* InH2F [P4/mmm, no. 123]: PBEsol volume of the unit cell (4 atoms) 60.47 Å³, volume per atom 15.12 Å³
* AuNb2 [Fmmm, no. 69]: PET-OMat-S (machine-learned potential) volume of the unit cell (12 atoms) 215.2 Å³